According to rev-vdW-DF2, Ge2InGaTe5 (space group No. 160) has a unit-cell volume (hexagonal axes, 27 atoms) of 767.0 Å³ and a volume per atom of 28.41 Å³.
According to PBE, GaAlP2 (space group No. 156) has a unit-cell volume of 83.83 Å³ and a number of formula units Z of 1.
At the PBEsol level, CsRbO6Br2 (space group R3m) shows a unit-cell volume (hexagonal axes, 30 atoms) of 563.9 Å³ and a volume per atom of 18.80 Å³.
According to r2SCAN, Ag4CdGe2S7 (space group No. 9) has a unit-cell volume (56 atoms) of 1269 Å³ and a volume per atom of 22.66 Å³.
According to r2SCAN, Ti2Mn2GaC3 (space group P63/mmc) has a unit-cell volume (16 atoms) of 172.0 Å³.
At the r²SCAN+D3(BJ)+SOC level, BeZn2SeTe2 (space group No. 44) shows a unit-cell volume (Z = 2) of 288.4 Å³.
At the rev-vdW-DF2 level, NbV2S5Se (space group No. 156) shows a unit-cell volume of 161.3 Å³ and a number of atoms in the cell of 9.
At the PBE level, MnNiAs (space group No. 25) (remark: doubtful) shows a unit-cell volume (Z = 2) of 81.51 Å³.
At the GFN1-xTB (tight binding) level, SnSi8C (space group R3m) shows a unit-cell volume (hexagonal axes) of 616.5 Å³ and a number of atoms in the cell of 30.
At the MACE-MPA-0 (machine-learned potential) level, Ta2Au (space group No. 69) shows a unit-cell volume of 216.9 Å³ and a number of formula units Z of 4.
At the r2SCAN level, TaFeP (space group No. 62) shows a unit-cell volume (12 atoms) of 149.5 Å³.
At the PET-OMat-S (machine-learned potential) level, Ag3Cu3Sn2 (space group No. 6) shows a unit-cell volume (Z = 1) of 136.4 Å³.
According to PBEsol, layered double perovskite Cs4CdBi2Cl12 has a unit-cell volume (hexagonal axes) of 1822 Å³ and a number of formula units Z of 3.
According to r2SCAN, Sr3Au11 (space group No. 71) has a unit-cell volume (Z = 2) of 624.1 Å³.
According to r²SCAN+rVV10, Cs2Mo6Te3Se3 (space group No. 174) has a unit-cell volume of 385.6 Å³ and a number of atoms in the cell of 14.
At the r²SCAN+rVV10 level, TiHSeBr (space group R3m) shows a unit-cell volume (hexagonal axes, Z = 3) of 201.8 Å³.
According to r2SCAN, Nb2AuC (space group No. 160) has a unit-cell volume (hexagonal axes, 12 atoms) of 179.5 Å³.
According to PET-OMAD-S (machine-learned potential), Zn2STe (space group R3m) has a unit-cell volume (hexagonal axes) of 281.8 Å³, a number of atoms in the cell of 12 and a volume per atom of 23.49 Å³.
At the r2SCAN level, Zr3B4 (space group Immm) shows a unit-cell volume of 169.9 Å³ and a number of atoms in the cell of 14.
According to r2SCAN, HfAu (space group No. 51) has a unit-cell volume (4 atoms) of 76.50 Å³ and a volume per atom of 19.13 Å³.
According to PBEsol, TiTaNbSi6 (space group No. 3) has a unit-cell volume (9 atoms) of 127.6 Å³ and a volume per atom of 14.18 Å³.
At the CHGNet 0.3.0 (machine-learned potential) level, Ni (space group Fm-3m) shows a unit-cell volume (4 atoms) of 43.00 Å³.
At the rev-vdW-DF2 level, alpha-germanium selenide (space group No. 62) shows a unit-cell volume of 187.7 Å³ and a number of atoms in the cell of 8.
At the PET-OMat-S (machine-learned potential) level, silicon carbide (space group No. 5) shows a unit-cell volume (24 atoms) of 260.5 Å³.